DFT results

Compound & Symmetry & Method & Remark & Bulk over shear modulus & Longitudinal sound speed [km/s] & Transverse sound speed [km/s] & Mean sound speed [km/s] & Debye temperature [K] & Minimum lattice thermal conductivity [W/(m K)] \\
\hline
hexagonal Cl₉Cr₂Cs₃ & P6₃/mmc, No. 194 & r2SCAN+U+rVV10 & - & 1.72 & 2.88 & 1.65 & 1.83 & 179 & 0.37 \\
orthorhombic CaGe₂Ir & Cmcm, No. 63 & DFT (r2SCAN) & metallic, and in good metals electrons carry most of the heat & 4.19 & 4.01 & 1.71 & 1.93 & 212 & 0.56 \\
hexagonal Al₅Ba₅Sb & P-6m2, No. 187 & DFT (r2SCAN) & metallic, and in good metals electrons carry most of the heat & 1.51 & 3.69 & 2.19 & 2.42 & 227 & 0.44 \\
rhombohedral AlCa₄In₂ & R-3m, No. 166 & DFT (r2SCAN) & metallic, and in good metals electrons carry most of the heat & 1.52 & 4.26 & 2.52 & 2.79 & 265 & 0.53 \\
inverse spinel magnesium gallate & Imma, No. 74 & DFT (r2SCAN) & - & 1.94 & 7.87 & 4.35 & 4.85 & 668 & 2.0 \\
tetragonal Ge₃InLa₂Pd₄ & P-4m2, No. 115 & DFT (r2SCAN) & metallic, and in good metals electrons carry most of the heat & 3.37 & 4.26 & 1.96 & 2.21 & 242 & 0.61 \\
monoclinic Sb₂ScZn & Cm, No. 8 & DFT (r2SCAN) & metallic, and in good metals electrons carry most of the heat & 2.71 & 3.90 & 1.94 & 2.17 & 229 & 0.54 \\
orthorhombic Ca₅Ga₂N₄ & Cmce, No. 64 & DFT (r2SCAN) & metallic, and in good metals electrons carry most of the heat & 1.45 & 6.47 & 3.88 & 4.29 & 492 & 1.2 \\